Calculated properties

| compound | symmetry | system | method | S at carrier concentration 1e+18 cm⁻³ and T = 600 K [μV K⁻¹] | S at carrier concentration 1e+19 cm⁻³ and T = 600 K [μV K⁻¹] | S at carrier concentration 1e+20 cm⁻³ and T = 600 K [μV K⁻¹] |
|---|---|---|---|---|---|---|
| tetragonal Be2SeS | P-4m2 | electrons | r2SCAN with spin–orbit coupling | -456 | -264 | -114 |